DFT results

When tetragonal GaTlP₂ (I4̄2d) (bands: hse06, direction: fastest, kelvin: 300, field: 20, length: 50, mass: 0.1) is calculated with ensemble Monte Carlo (on r2SCAN's valleys corrected by HSE06, with an input set by hand) (remark: with an input chosen by hand), the peak electron drift velocity is 1.85 10⁷ cm/s, the field strength at which the electron drift velocity rises to 90% of its maximum is 9.1 kV/cm, the electron peak-velocity field is 13 kV/cm, the percentage fall in electron velocity from its maximum on doubling the field is 24 %, the drift velocity of electrons in an electric field of 20 kV/cm is 1.62 10⁷ cm/s and the mean electron energy ⟨E⟩ (F = 20 kV/cm) is 0.358 eV. We ran ensemble Monte Carlo (on r2SCAN's valleys corrected by HSE06) on Li2MgCd4SiTe8 (I-4m2) (bands: hse06, direction: fastest, kelvin: 300, field: 100, length: 50) and found that its peak electron drift velocity is 0.88 10⁷ cm/s, its field strength at which the electron drift velocity rises to 90% of its maximum is 33 kV/cm, its percentage fall in electron velocity from its maximum on doubling the field is 17 %, its drift velocity of electrons in an electric field of 100 kV/cm is 0.76 10⁷ cm/s, its mean electron energy ⟨E⟩ (F = 100 kV/cm) is 0.300 eV and its mean electron velocity over the first 50 nm of travel (E = 100 kV/cm) is 1.21 10⁷ cm/s.